Simulation summary

With HSE06, we obtain for tetragonal BaLu₂PdO₅ (space group P4/mbm, tetragonal) a calculated E_gap of 3.71 eV.
Calculations on cubic GaAs (under 1 GPa pressure) with GW (G0W0 from PBE) yield a calculated E_gap of 1.11 eV. Experiment gives GaAs (zincblende, F-43m) at ambient pressure a band gap of 1.5 eV.